First-principles data

Sn₆Zn₃Ca₂ [No. 63] by r²SCAN => modulus of rigidity 26.0 GPa, modulus of elasticity in tension 66.6 GPa, Poisson's ratio 0.28, volumetric mass density 6.07 g/cm³, bulk modulus −V(∂P/∂V) 51.0 GPa, elastic anisotropy index Aᵁ 0.32
Ga₈Ni₄Mg [No. 139] by r²SCAN => interband part of Im ε(ω) at a photon energy of 0.5 eV 64, interband part of Im ε(ω) at a photon energy of 0.75 eV 71, interband part of Im ε(ω) at a photon energy of 1 eV 48, interband part of Im ε(ω) at a photon energy of 1.25 eV 35, interband part of Im ε(ω) at a photon energy of 1.5 eV 29, interband part of Im ε(ω) at a photon energy of 2 eV 18
Pt₄Fe [No. 87] by r2SCAN + spin-orbit coupling => magnetocrystalline anisotropy K 5.65 MJ/m³, E_MCA 2.6 meV per magnetic atom, anisotropy field 19 T, hardness parameter κ 3.54, upper limit of the energy product 113 kJ/m³, total spin magnetisation (μ₀M_spin) 0.75 T
(100) Ga₂Ge₂S₅ surface [No. 33] by r²SCAN (remark: perhaps lowered by a distortion) => surface energy σ 0.35 J m⁻²
Ca3AgSn3 [C2/m] by r²SCAN => EFG Vzz (Ag) 5.96 ×10²¹ V/m², electric field gradient asymmetry η at the silver nucleus 0.52
(112̄0) AlSiCN surface [No. 156], 9.3 Å thick film by HSEsol (remark: doubtful: it includes the strain energy of another functional's geometry) => surface energy σ 2.77 J m⁻²
CdNaF₃ [No. 161] by r²SCAN => mh (∥ ab) 2.7 m_0, mh* (∥ c) 2.0 m_0
(101) Ti₂GdO₅ surface [No. 55], Ti-terminated, with GdO₂, pattern: 1 of 2 that end so beneath, from the bulk band edges by r2SCAN+U => E_vac − E_CBM 2.37 eV
Ti3SnO8 [Immm], (011) surface, ending in 2 O over TiSn, from the bulk band edges by HSE06 => E_vac − E_CBM 5.33 eV
Rb4P2S6·6H2O [P21/c] by r²SCAN => elastic modulus c44 8.7 GPa, elastic modulus c55 8.5 GPa, elastic modulus c66 8.8 GPa, elastic modulus c15 -0.5 GPa, elastic modulus c25 -0.2 GPa, elastic modulus c35 1.3 GPa
RuRhP [F-43m] by r²SCAN => mean atomic volume 13.9 Å3/atom
Os2Si3 [Pbcn] by r²SCAN => electron effective mass along the c axis 0.18 m_0, effective mass of electrons along the crystallographic b axis 0.77 m_0, electron effective mass along a 2.5 m_0
ReN₂ [No. 14] by r²SCAN => elastic modulus c44 263 GPa, elastic modulus c55 300 GPa, elastic modulus c66 277 GPa, elastic modulus c15 42.9 GPa, elastic modulus c25 25.8 GPa, elastic modulus c35 22.1 GPa
Li2NdReN4 [Pmn21] by r²SCAN => mean atomic volume 12.7 Å3/atom
IrRuMg₄Ge₂ [No. 187] by r²SCAN => ρ(300 K) 29.0 μΩ-cm
Zn₃Cd₃S₅Se [No. 156], at the lattice parameters of Mg₃Zn₃S₅Se by PBEsol => lowest optical phonon frequency at Γ (imaginary shown as negative) 24.05 cm^-1
SnCrKS₄ [No. 6], at 600 kelvin by r²SCAN => median phonon MFP for thermal transport 13 nm, median phonon group velocity (heat-carrying modes) 3.0 km/s, median phonon scattering time for heat-carrying modes 4.3 ps
C18H32Cl2CoN12O4 [P-1] by r2SCAN+rVV10 shifted to the HSE06 gap => n(589 nm) at 29° from the b axis 1.59, index of refraction at 589 nm for light polarized 42° from the c-axis 1.60, real part of the refractive index at 589 nm with the electric field 55° off the a axis 1.62
(110) InZnY₂ surface [No. 123], 12.7 Å thick film by LDA => WF 3.89 eV
Li2PbHfF8 [I-4] by r2SCAN shifted to the HSE06 gap + spin-orbit coupling => direct absorption onset at α = 1 μm⁻¹ 6.63 eV, computed energy difference ΔE (absorption onset minus band gap) 0.05 eV, direct absorption onset at α = 10 μm⁻¹ 6.63 eV, linear absorption coefficient (direct transitions, 589 nm) 0.00 per μm, theoretical maximum power conversion efficiency of a 0.5 μm thick solar cell from direct absorption 0.0 %
Mn₆GePo₄ [No. 129] by r2SCAN+rVV10 => mean atomic volume 26.8 Å3/atom
KAsP2O8 [R-3] by r²SCAN => mean atomic volume 13.0 Å3/atom
Ru₄Sr₅O₁₅ [No. 165] by r2SCAN shifted to the HSE06 gap => computed energy difference ΔE (absorption onset minus band gap) 0.12 eV, direct absorption onset at α = 10 μm⁻¹ 2.07 eV, linear absorption coefficient (direct transitions, 589 nm) 17 per μm, theoretical maximum power conversion efficiency of a 0.5 μm thick solar cell from direct absorption 24.3 %
Mo₂N (001)/LaOF (001) junction by r2SCAN+rVV10 (remark: this method failed a lab check: work of separation) => work of separation W_sep 1.19 J m⁻²
AlZrGe [No. 63] by r²SCAN => EFG Vzz (Zr) 1.26 ×10²¹ V/m², electric field gradient asymmetry η at the zirconium nucleus 0.81, absolute value of eQV_zz/h at the zirconium nucleus 5.35 MHz, highest ν_NQR(Zr) 1.46 MHz, EFG Vzz (Al) -0.17 ×10²¹ V/m², electric field gradient asymmetry η at the aluminum nucleus 0.09
Ba2TiSnO6 [Fm-3m] by r²SCAN => electron DOS effective mass 9.9 m_0, effective density of states for electrons at room temperature 7.8e+20 per cm³, energy separation to the next conduction band 0.00 eV, mh 1.9 m_0, valence-band density-of-states effective mass 6.5 m_0, hole effective density of states (Nv) at room temperature 4.2e+20 per cm³
Ag₅SbO₅ [No. 12] by r²SCAN (remark: elastically unstable) => elastic modulus c44 10.2 GPa, elastic modulus c55 5.2 GPa, elastic modulus c66 -3.8 GPa, elastic modulus c15 -6.5 GPa, elastic modulus c25 -2.2 GPa, elastic modulus c35 -12.3 GPa
Fe₂As₂O₇·2H₂O [No. 14] by r2SCAN+U => electron effective mass 0.47 m_0
Ni (110) contact on hexagonal CdS (112̄0) by r2SCAN+rVV10 with HSE06 band edges (remark: this method failed a lab check: a barrier's change between two metals on one substrate) => Schottky barrier height for electrons -0.01 eV, Schottky barrier height for holes 2.20 eV; vs experimental value: Ni on CdS: Schottky barrier for electrons 0.45 eV (300 K, n-type)
Rb₂GeBr₂Cl₄ [No. 139] by r2SCAN+rVV10 => EFG Vzz (Cl) 19.6 ×10²¹ V/m², electric field gradient asymmetry η at the chlorine nucleus 0.02, absolute value of eQV_zz/h at the chlorine nucleus 38.8 MHz, highest ν_NQR(Cl) 19.4 MHz
TiZrTe [No. 62] by HSE06 => computed SOC-corrected band gap 0.00 eV
FeLaGeSi [No. 11] by r²SCAN => La 5d partial density of states at the Fermi level per eV per La atom 0.33, La 4f partial density of states at the Fermi level per eV per La atom 0.067, Fe 3d partial density of states at the Fermi level per eV per Fe atom 0.68, Ge 4s partial density of states at the Fermi level per eV per Ge atom 0.022, Ge 4p partial density of states at the Fermi level per eV per Ge atom 0.14, Si 3p partial density of states at the Fermi level per eV per Si atom 0.17